DFT results

r2SCAN+rVV10 gives C₇H₁₀Al₃FNO₁₂P₃ (space group P1̄, triclinic) an elastic constant C24 of 14.3 GPa, an elastic constant C25 of -1.7 GPa, an elastic constant C26 of 1.9 GPa, an elastic constant C34 of 6.6 GPa, an elastic constant C35 of -3.8 GPa and an elastic constant C36 of -0.9 GPa. r2SCAN meta-GGA gives La5Mg3 (space group P4/mmm) an elastic constant C11 of 45.9 GPa, an elastic constant C12 of 19.8 GPa, an elastic constant C13 of 25.2 GPa, an elastic constant C33 of 38.1 GPa, an elastic constant C44 of 33.7 GPa and an elastic constant C66 of 28.6 GPa. r2SCAN meta-GGA predicts that KNaSmTaO₅ (space group P4/nmm, tetragonal) has an elastic constant C11 of 201 GPa, an elastic constant C12 of 39.8 GPa, an elastic constant C13 of 48.5 GPa, an elastic constant C33 of 119 GPa, an elastic constant C44 of 32.7 GPa and an elastic constant C66 of 33.2 GPa. r2SCAN meta-GGA predicts that PdSbO₄ (space group I4₁md, tetragonal) has an elastic constant C11 of 375 GPa, an elastic constant C12 of 15.3 GPa, an elastic constant C13 of 158 GPa, an elastic constant C33 of 390 GPa and an elastic constant C44 of 66.7 GPa.